Calculated properties

Within Boltzmann equation in the hybrid HSE06, with S's mass set to 79, ordered BeSe0.5S0.5 (space group P-4m2) (temperature: 300, grain: 20, mass of: S, mass: 79.0) is found to have a share of the lattice thermal conductivity that is tunnelling between modes at 300 K by the Boltzmann equation in HSE06, with one element's mass changed of 0.05 %, a share of the heat-carrying phonons' scattering that is by four-phonon collisions at 300 K by the Boltzmann equation in HSE06, with one element's mass changed of 8.3 %, a free path beyond which half of the heat is carried at 300 K by the Boltzmann equation in HSE06, with one element's mass changed of 135.2 nm, a lattice thermal conductivity along a at 300 K by the Boltzmann equation in HSE06, with one element's mass changed of 119.69 W/(m K), a lattice thermal conductivity along b at 300 K by the Boltzmann equation in HSE06, with one element's mass changed of 119.69 W/(m K) and a lattice thermal conductivity along c at 300 K by the Boltzmann equation in HSE06, with one element's mass changed of 113.25 W/(m K).